Calculated properties

| formula | theory | result |
|---|---|---|
| cubic Y3Al5O12(110) grown on cubic BaZrO3(110) | r²SCAN+rVV10 | smallest cross-interface atomic separation 1.75 Å |
| β-Mo2N(001) grown on trigonal BaMg2P2(10-11) | r²SCAN+rVV10 | smallest cross-interface atomic separation 2.10 Å; interface dipole 1.21 eV |
| orthorhombic RuB2(100) grown on rhombohedral KErS2(0001) | r²SCAN+rVV10 | smallest cross-interface atomic separation 3.02 Å; interface dipole 3.18 eV |
| cubic TmAu(110) grown on cubic CrN(100) | r²SCAN+rVV10 | smallest cross-interface atomic separation 2.26 Å; interface dipole -0.27 eV |
| Fd-3m LiGa(100) on Pnma Sr3GeO(010) | r²SCAN+rVV10 | smallest cross-interface atomic separation 1.81 Å; interface dipole 1.56 eV |
| orthorhombic Mo2C(101) grown on tetragonal Ba2PbO4(112) | r²SCAN+rVV10 | smallest cross-interface atomic separation 1.94 Å; interface dipole 0.728 eV |
| TiSi2(001) (Fddd) grown on cubic Rb2PbCl6(111) | r²SCAN+rVV10 | smallest cross-interface atomic separation 2.27 Å; interface dipole -1.43 eV |
| cubic Li2Se(110) grown on cubic Sc4C3(110) | r²SCAN+rVV10 | smallest cross-interface atomic separation 2.04 Å |
| P42/mnm TaO2(100) on Pnnm PtO2(100) | r²SCAN+rVV10 | smallest cross-interface atomic separation 1.79 Å; interface dipole -2.03 eV |
| TaN(10-10) (P-6m2) grown on trigonal Nd2O2Se(0001) | r²SCAN+rVV10 | smallest cross-interface atomic separation 1.94 Å; interface dipole 2.32 eV |
| P63/mmc Zr(10-10) on F-43m CdTe(110) | r²SCAN+rVV10 | smallest cross-interface atomic separation 2.76 Å; interface dipole -0.374 eV |
| pyrochlore Bi2Ir2O7(100) grown on X1-La2SiO5(100) | r²SCAN+rVV10 | smallest cross-interface atomic separation 2.18 Å; interface dipole 1.25 eV |